DFT results

orthorhombic FeCoB [Ima2]
functional: PET-OMat-S (machine-learned potential)
cell volume (Z = 4): 106.5 Å³

Cd2Zn3O5 [R-3m]
functional: PBEsol
cell volume (hexagonal axes, 30 atoms): 330.3 Å³

triclinic Mg2Ta2O7 [P-1]
functional: MACE-MPA-0 (machine-learned potential)
cell volume: 143.9 Å³
number of formula units Z: 1
volume per atom: 13.08 Å³

rhombohedral Li2MgSi2O6 [R-3]
functional: MACE-MPA-0 (machine-learned potential)
cell volume (hexagonal axes, 33 atoms): 352.6 Å³

orthorhombic Mo3Pt5 [Pbam]
functional: MEAM (force field)
cell volume (16 atoms): 237.3 Å³

tetragonal Al3Sc2Au2Zn [P-4m2]
functional: HSE06
cell volume (8 atoms): 139.1 Å³

cubic AlTe [Fm-3m]
functional: AM05
cell volume (8 atoms): 193.5 Å³

rock-salt SrTe [Fm-3m]
functional: r2SCAN
cell volume (8 atoms): 301.1 Å³

tetragonal BaS3 [P-421m]
functional: AM05
cell volume: 193.5 Å³
number of formula units Z: 2

trigonal MgPb2Zn3Se6 [P31m]
functional: r2SCAN
cell volume: 335.6 Å³
number of formula units Z: 1

rhombohedral CsLi2As [R-3m]
functional: PET-MAD-S 1.6 (machine-learned potential)
cell volume (hexagonal axes, Z = 3): 327.9 Å³
volume per atom: 27.33 Å³

rhombohedral NaLaTe2 [R-3m]
functional: PBEsol
cell volume (hexagonal axes): 401.8 Å³
number of atoms in the cell: 12
volume per atom: 33.49 Å³

orthorhombic Ta3WBC3 [Cmcm]
functional: r2SCAN+rVV10
cell volume: 347.8 Å³
number of formula units Z: 4

tetragonal LiMnAs [P4222]
functional: r2SCAN
cell volume (Z = 4): 215.4 Å³

tetragonal InGa2P3 [I-4m2]
functional: r2SCAN+D3(BJ)
cell volume (Z = 2): 260.4 Å³

cubic TbPd2Zn [Fm-3m]
functional: PBE
cell volume: 292.6 Å³
number of formula units Z: 4

tetragonal Ag4CuF5 [I4/m]
functional: r2SCAN
cell volume: 281.2 Å³
number of formula units Z: 2

hexagonal NbAs [P-6m2]
functional: HSE12
cell volume (2 atoms): 34.34 Å³
volume per atom: 17.17 Å³

orthorhombic CsCuF4 [Cmc21]
functional: r2SCAN+rVV10
cell volume: 459.6 Å³
number of atoms in the cell: 24

hexagonal Ba3YWAs5 [P-62m]
functional: r2SCAN
cell volume: 595.4 Å³
number of formula units Z: 2
volume per atom: 29.77 Å³

triclinic C14H16N2O8Zn [P-1]
functional: r2SCAN+rVV10
cell volume (Z = 1): 350.6 Å³

BiSbO2Se2 [Cmmm]
functional: MACE-MPA-0 (machine-learned potential)
remark: doubtful: it relaxed to a cell whose proportions differ from the given one's by over 8%
cell volume: 260.5 Å³
number of atoms in the cell: 12
volume per atom: 21.71 Å³

AlN [F-43m]
functional: PBE
cell volume (Z = 4): 85.22 Å³

tetragonal Si3Ge [P-4m2]
functional: PBE
cell volume: 85.10 Å³
number of formula units Z: 1